crystal, space group, functional, result
Ce3Pa2PuN6, C2/m, r2SCAN meta-GGA, "occupation n_5f per Pa atom 1.5; protactinium 5f band centre (filled states only, Fermi level at zero) -2.23 eV; occupation n_6d per Pu atom 1.6; plutonium 6d band centre (filled states only, Fermi level at zero) -2.99 eV; occupation n_5f per Pu atom 5.1; plutonium 5f band centre (filled states only, Fermi level at zero) -1.22 eV"
VFe2Ni, #166, r2SCAN meta-GGA, "occupation n_3d per V atom 3.9; vanadium 3d band centre (filled states only, Fermi level at zero) -2.46 eV; occupation n_3d per Fe atom 6.8; iron 3d band centre (filled states only, Fermi level at zero) -2.78 eV; occupation n_3d per Ni atom 8.8; nickel 3d band centre (filled states only, Fermi level at zero) -2.40 eV"
La4NiZn, #216, r2SCAN meta-GGA, "occupation n_3d per Zn atom 10; zinc 3d band centre (filled states only, Fermi level at zero) -6.98 eV"
Ba2Ti5O9, #25, r²SCAN+U, occupation n_5p per Ba atom 5.9; Ba 5p-band center vs. VBM (occupied states) -12.73 eV; occupation n_3d per Ti atom 2.2; Ti 3d-band center vs. VBM (occupied states) -3.67 eV; occupation n_2p per O atom 5.0; O 2p-band center vs. VBM (occupied states) -4.80 eV